Crystal, Symmetry, Theory, Result
LiNi2Sn2, P-6m2, r2SCAN meta-GGA, "r2SCAN electron-phonon resistivity at 300 K in the lowest-resistivity direction 7.36 μΩ cm; r2SCAN electrical resistivity anisotropy ratio (max/min) 2.7; Ziman resistivity ρ_e-ph at T = 77 K (r²SCAN) 1.69 μΩ cm; temperature coefficient of the phonon-limited resistivity at 300 K in r2SCAN 0.357 % per K; electron transport lifetime τ_tr at 300 K (Drude model, r2SCAN) 15.0 fs; intraband plasma energy at the r2SCAN level 5.91 eV"
Heusler ScPd2Al, -, r2SCAN meta-GGA, r2SCAN electron-phonon resistivity at 300 K in the lowest-resistivity direction 19.68 μΩ cm
TiP-type zirconium monoarsenide, -, r2SCAN meta-GGA, r2SCAN electron-phonon resistivity at 300 K in the lowest-resistivity direction 32.29 μΩ cm; r2SCAN electrical resistivity anisotropy ratio (max/min) 1.61; Ziman resistivity ρ_e-ph at T = 77 K (r²SCAN) 5.30 μΩ cm; temperature coefficient of the phonon-limited resistivity at 300 K in r2SCAN 0.366 % per K; Drude relaxation time at 300 K 15.2 fs; intraband plasma energy at the r2SCAN level 2.95 eV
Ba2Pd, I4/mmm, r2SCAN meta-GGA, "r2SCAN electron-phonon resistivity at 300 K in the lowest-resistivity direction 70.49 μΩ cm; r2SCAN electrical resistivity anisotropy ratio (max/min) 1.1; Ziman resistivity ρ_e-ph at T = 77 K (r²SCAN) 18.30 μΩ cm; temperature coefficient of the phonon-limited resistivity at 300 K in r2SCAN 0.336 % per K; electron transport lifetime τ_tr at 300 K (Drude model, r2SCAN) 8.7 fs; intraband plasma energy at the r2SCAN level 2.73 eV"
rock-salt InAs, Fm-3m, r2SCAN meta-GGA, r2SCAN electron-phonon resistivity at 300 K in the lowest-resistivity direction 34.66 μΩ cm
CsRh2As2, "I4/mmm, No. 139", r2SCAN meta-GGA, "r2SCAN electron-phonon resistivity at 300 K in the lowest-resistivity direction 16.22 μΩ cm; r2SCAN electrical resistivity anisotropy ratio (max/min) 8.68; Ziman resistivity ρ_e-ph at T = 77 K (r²SCAN) 3.72 μΩ cm; temperature coefficient of the phonon-limited resistivity at 300 K in r2SCAN 0.36 % per K; electron transport lifetime τ_tr at 300 K (Drude model, r2SCAN) 19.8 fs; intraband plasma energy at the r2SCAN level 3.27 eV"
BaPd3Zn2, "P6/mmm, No. 191", r2SCAN meta-GGA, r2SCAN electron-phonon resistivity at 300 K in the lowest-resistivity direction 4.99 μΩ cm; r2SCAN electrical resistivity anisotropy ratio (max/min) 3.92; Ziman resistivity ρ_e-ph at T = 77 K (r²SCAN) 1.93 μΩ cm; temperature coefficient of the phonon-limited resistivity at 300 K in r2SCAN 0.348 % per K; Drude relaxation time at 300 K 20.2 fs; intraband plasma energy at the r2SCAN level 4.94 eV
Cr3Si-type Nb3Sb, -, r2SCAN meta-GGA, "r2SCAN electron-phonon resistivity at 300 K in the lowest-resistivity direction 75.22 μΩ cm; r2SCAN electrical resistivity anisotropy ratio (max/min) 1; phonon contribution to the electrical resistivity at 77 K (Ziman formula) 9.81 μΩ cm; temperature coefficient of the phonon-limited resistivity at 300 K in r2SCAN 0.37 % per K; electron transport lifetime τ_tr at 300 K (Drude model, r2SCAN) 11.6 fs; intraband plasma energy at the r2SCAN level 2.37 eV"